DFT results

1. In8As7P [F-43m], self-trapped electron: r2SCAN+rVV10 (remark: no self-trapped carrier was found) self-trapping energy 0.00 eV
2. Sb2(SO4)3 [P21/c], self-trapped electron: r2SCAN self-trapping energy 1.62 eV, energy level below the conduction band minimum 3.84 eV, energy cost of the lattice distortion 2.22 eV, barrier height for site-to-site hopping 0.81 eV
3. RbNbO3 [P4mm], self-trapped hole: r2SCAN self-trapping energy 0.35 eV, E<sub>t</sub> − E<sub>v</sub> 1.32 eV, energy cost of the lattice distortion 0.97 eV
4. tetragonal K<sub>2</sub>O<sub>12</sub>P<sub>4</sub>Sr [I-4], small hole polaron: r2SCAN self-trapping energy 1.27 eV, E<sub>t</sub> − E<sub>v</sub> 2.93 eV, energy cost of the lattice distortion 1.66 eV